{"compound": "lithium niobate-type zinc metagermanate", "method": "DFT (PBEsol)", "volume [Å³/atom]": 9.6}
{"compound": "Y₆SbP₂Te₃", "space_group": "C2/m", "method": "r²SCAN+rVV10", "volume [Å³/atom]": 26.9}
{"compound": "Pm-3m YMg(110) contact to Pnma YAlO₃(001)", "method": "r²SCAN+rVV10 with HSE06 band edges", "remark": "this method failed a lab check: a barrier's change between two metals on one substrate", "electron barrier [eV]": 2.69, "hole barrier [eV]": 4.67}
{"compound": "ZnZr2Ti", "space_group": "P4/mmm", "method": "DFT (PBEsol)", "remark": "doubtful: it relaxed to a cell whose proportions differ from the given one's by over 8%", "energy of formation [eV/atom]": -0.12}
{"compound": "Ba2Au2Zn3", "space_group": "C2/m", "method": "r2SCAN meta-GGA", "electrons per atom (filled shells, Ba 5p)": 6.0, "band centre from the Fermi level (filled shells, Ba 5p) [eV]": -14.18, "electrons per atom (filled shells, Au 5d)": 9.8, "band centre from the Fermi level (filled shells, Au 5d) [eV]": -4.93, "electrons per atom (filled shells, Zn 3d)": 10, "band centre from the Fermi level (filled shells, Zn 3d) [eV]": -7.49}
{"compound": "Sr₆Au(CN₂)₂N₃", "space_group": "P2₁2₁2", "method": "r²SCAN shifted to the HSE06 gap", "theoretical onset above band gap [eV]": 0.61, "onset of direct absorption at 10 per μm [eV]": 2.58, "direct absorption at 589 nm [per μm]": 0.78, "efficiency of an ideal solar cell 0.5 μm thick by direct absorption [%]": 15.1}
{"compound": "MgNiCu intermetallic", "space_group": "Cmcm", "method": "r2SCAN meta-GGA", "density [g/cm³]": 5.83, "energy above competing phases [meV/atom]": 95, "cohesive energy [eV/atom]": 3.47, "states at Fermi level [per eV per atom]": 0.40}
{"compound": "P6₃mc GaN(11-20) covered by C222₁ Y₃TaO₇(010)", "method": "r²SCAN+rVV10 with HSE06 band edges", "valence offset (film less substrate) [eV]": -0.79, "conduction offset (film less substrate) [eV]": 1.08}
{"compound": "Pd₇InP₂Te₂", "space_group": "I4/mmm", "method": "r2SCAN meta-GGA", "states at the Fermi level per eV per atom of its element (Pd 4d)": 0.13, "states at the Fermi level per eV per atom of its element (In 5s)": 0.075, "states at the Fermi level per eV per atom of its element (In 5p)": 0.19, "states at the Fermi level per eV per atom of its element (P 3p)": 0.27, "states at the Fermi level per eV per atom of its element (Te 5s)": 0.020, "states at the Fermi level per eV per atom of its element (Te 5p)": 0.52}
{"compound": "strontium tin hydride (Sr₂SnH₈)", "space_group": "C2/m", "method": "HSE06 hybrid DFT", "shortest distance from H to its first shell of neighbours [Å]": 1.779, "longest distance from H to its first shell of neighbours [Å]": 2.425}
{"compound": "Rh2As", "space_group": "Fm-3m", "method": "r2SCAN meta-GGA", "mean Bader basin volume (Rh) [Å³]": 16.4, "mean Bader basin volume (As) [Å³]": 13.3}
{"compound": "gold indium antimonide (Au₈In₂Sb)", "space_group": "P-1", "method": "r2SCAN meta-GGA", "electrons per atom (filled shells, Au 5d)": 9.7, "band centre from the Fermi level (filled shells, Au 5d) [eV]": -4.41, "electrons per atom (filled shells, In 5s)": 1.3, "band centre from the Fermi level (filled shells, In 5s) [eV]": -5.88, "electrons per atom (filled shells, In 5p)": 2.1, "band centre from the Fermi level (filled shells, In 5p) [eV]": -3.81}